orthorhombic CsAuPo in Pmma
functional: r2SCAN+rVV10
ΔE(VB1–VB2): 0.26 eV

orthorhombic BaSi₂B₂O₈ in Pnma, electrons
functional: r2SCAN+SOC
max. power factor/τ (T = 300 K): 3.0 ×10¹⁰ W/(m K² s)
max. power factor/τ (T = 600 K): 8.1 ×10¹⁰ W/(m K² s)
max. power factor/τ (T = 900 K): 14 ×10¹⁰ W/(m K² s)

trigonal FeZrSbO₆ in P312
functional: r2SCAN+U
mean Bader charge on iron atoms: 1.95 e
mean Bader charge on zirconium atoms: 2.76 e
mean Bader charge on antimony atoms: 3.08 e
mean Bader charge on oxygen atoms: -1.30 e

cubic Cu₃NiSe₄ in P-43m
functional: DFT-HSE06
largest unsigned sphere-projected magnetic moment among nickel sites: 1.20 μ_B